Simulation summary

formula & space group & system & functional & remark & result \\
\hline
monoclinic zirconia & - & Sc dopant on a Zr site complexed with a Ge dopant on a Zr site & HSE06 hybrid DFT & the host may rearrange around Ge_Zr–Sc_Zr(+1) & total magnetic moment in charge state +1 2 μB \\
wurtzite GaN & P63mc & Sn on Ga's site & HSE06 hybrid DFT & - & total magnetic moment in charge state +1 0 μB \\
IGZO (InGaZnO$_4$) & P2/m & Sn dopant on an In site complexed with a F dopant on an O site, long-range-ordered alloy & HSE06 hybrid DFT & - & total magnetic moment in charge state +2 0 μB \\